formula	symmetry	theory	remark	result
RbMgAs	P4/nmm	r2SCAN	-	cell volume 171.9 Å³; number of formula units Z 2; volume per atom 28.66 Å³
monoclinic BaSiSe3	#14	r²SCAN+rVV10	-	cell volume (Z = 4) 668.4 Å³; volume per atom 33.42 Å³
tetragonal Cs2GeF2Cl4	#139	LDA	-	cell volume 450.9 Å³; number of atoms in the cell 18; volume per atom 25.05 Å³
cubic BaPb3	#221	HSE06	-	cell volume 132.4 Å³; number of formula units Z 1
C26H16Se2	P2/c	r²SCAN+D4	-	cell volume (88 atoms) 946.0 Å³
Zn2MnF6	I4/m	r²SCAN+U	-	cell volume (72 atoms) 960.5 Å³
monoclinic HfZrI4	#6	HSE06	-	cell volume 217.6 Å³; number of atoms in the cell 6; volume per atom 36.26 Å³
Na2Cd2AsP	P-4m2	PET-OMAD-S (machine-learned potential)	-	cell volume (6 atoms) 133.1 Å³; volume per atom 22.19 Å³
Y3RuNi2	P4/mmm	r2SCAN	-	cell volume (Z = 1) 115.7 Å³
YPt3P	P4mm	PBEsol	-	cell volume 85.13 Å³; number of formula units Z 1; volume per atom 17.03 Å³
MgZn3S2TeSe	Pm	WC	-	cell volume 182.2 Å³; number of atoms in the cell 8
BaMo2(P2O7)2	C2/c	r²SCAN+U	-	cell volume (84 atoms) 1115 Å³
MnFeO3	C2	PBE+U	-	cell volume 211.8 Å³; number of atoms in the cell 20; volume per atom 10.59 Å³
Hf3Hg	R3m	r2SCAN	-	cell volume (hexagonal axes, 12 atoms) 264.5 Å³
triclinic Sn5CdTe3Se3	#1	PBEsol	-	cell volume 338.9 Å³; number of formula units Z 1
Ti2FeRh2CuAl2	P-4m2	r2SCAN	-	cell volume (Z = 1) 108.6 Å³; volume per atom 13.57 Å³
MgZnSe2	R-3m	LDA	-	cell volume (hexagonal axes) 229.4 Å³; number of formula units Z 3
NaAgTe6	P4/mmm	r²SCAN+rVV10	-	cell volume (Z = 1) 232.5 Å³
tetragonal Mg4InSe5	#139	r2SCAN	-	cell volume (Z = 2) 431.0 Å³; volume per atom 21.55 Å³
Ti3Al	P63/mmc	PET-OMAD-S (machine-learned potential)	-	cell volume (8 atoms) 129.1 Å³; volume per atom 16.13 Å³
tetragonal Zr2RhHg	#123	r2SCAN	doubtful: it relaxed to a cell whose proportions differ from the given one's by over 8%	cell volume 78.51 Å³; number of formula units Z 1
monoclinic Mg5Ag2Ga12	#12	r2SCAN	-	cell volume (38 atoms) 700.7 Å³; volume per atom 18.44 Å³
rhombohedral K2Pd3Tl	#166	r2SCAN	-	cell volume (hexagonal axes) 396.9 Å³; number of atoms in the cell 18; volume per atom 22.05 Å³
cubic HfNbF6	#225	MS0	-	cell volume (Z = 4) 565.8 Å³